DFT results

DFT-r2SCAN run on Sc3FeC4 in Immm finished: average net Bader charge per Sc atom = 1.65 e, average net Bader charge per Fe atom = 0.34 e, average net Bader charge per C atom = -1.32 e
DFT-r2SCAN run on tetragonal ZnNb₈ in I4/mmm finished: ρλ along the worst axis = 14.5 ×10⁻¹⁶ Ω m²
r2SCAN+rVV10 run on tetragonal Zn₃P₂(101)/cubic InP(111)A interface, lattice match 4 finished: work of interfacial separation = 1.30 J m⁻², closest atomic contact across the interface = 2.34 Å, interface dipole (ID) = 0.0261 eV
DFT-r2SCAN run on monoclinic Al₂Cu₄Ba₃ in C2/m finished: σ_abs/V for a small spherical nanoparticle in water at λ = 400–700 nm = 32 μm²/μm³, σ_abs/V for a small spherical nanoparticle in water at λ = 700–1350 nm = 5.5 μm²/μm³
DFT-r2SCAN run on tetragonal Pd₃Ti₂Mg in P4/mmm finished: formation energy per atom = -0.60 eV per atom
DFT-r2SCAN run on Al3SnO6 in R-3 finished: atomic volume = 10.6 Å³/atom
DFT-r2SCAN run on orthorhombic Ta₂Ca₂O₇ in Cmc2₁ finished: average atomic basin volume of calcium from Bader analysis = 12.3 Å³, average atomic basin volume of tantalum from Bader analysis = 9.0 Å³, average atomic basin volume of oxygen from Bader analysis = 14.5 Å³
r2SCAN+rVV10 run on Pt3IrS8 in R-3m finished: bare conduction-electron plasma energy Ep = 1.87 eV, minimum Drude plasma frequency over polarization directions = 1.47 eV, lowest plasmon excitation energy = 21.85 eV, αs (opaque sample) = 64 %, VLT (10 nm film) = 35 %, hyperbolic window width = 0.00 eV
r2SCAN+rVV10 run on hexagonal Hf(0001)/trigonal SrSb₂O₆(112̄0) interface (remark: this method failed a lab check: work of separation) finished: work of interfacial separation = 5.06 J m⁻²
r2SCAN+rVV10 run on rhombohedral IrF₃(011̄2)/hexagonal GaN(101̄0) interface finished: work of interfacial separation = 1.64 J m⁻², closest atomic contact across the interface = 1.86 Å, interface dipole (ID) = 2.24 eV
DFT-r2SCAN run on beta-CaB₄O₇ finished: largest longitudinal piezoelectric stress constant = 1.11 C m⁻², largest longitudinal piezoelectric modulus d = 3.8 pC/N, maximum shear piezoelectric coefficient d = 6.0 pC/N, magnitude of the hydrostatic piezoelectric strain constant = 6.0 pC/N, maximum g33 over all directions = 40.3 mV m/N, largest electromechanical coupling k_t² = 4.3 %
DFT-r2SCAN run on Pb2OsO5(OH) in Cm finished: energy above the convex hull = 0.0 meV per atom, cohesive energy (E_coh) = 4.47 eV per atom, density = 8.48 g/cc, SOC-corrected formation energy = -1.093 eV per atom